First-principles data

crystal  space group  system  functional  remark  highest Γ-point phonon frequency [cm⁻¹]
inverse trirutile Cr$_2$MoO$_6$  -  -  r²SCAN+U  without LO-TO splitting  811
ScAgCuSi  F$\bar{4}$3m, #216  -  HSEsol  without LO-TO splitting  258
LaIrSb$_2$  P4/nmm, #129  -  r²SCAN  without LO-TO splitting  181
AuAsP$_2$O$_8$  C2/m, #12  -  r²SCAN  has imaginary modes; without LO-TO splitting  1301
Cu$_2$PbGeCl$_6$  R$\bar{3}$, #148  -  MACE-MPA-0 (machine-learned potential)  without LO-TO splitting  237
HfPo  P63/mmc  -  WC  without LO-TO splitting  133
PF$_5$ (phosphorus pentafluoride)  P6$_3$/mmc, #194  -  HSE06+D3  without LO-TO splitting  1007
CaSn$_2$Sb  P4/mmm, #123  -3% isotropic strain within the (001) plane  LDA  without LO-TO splitting  202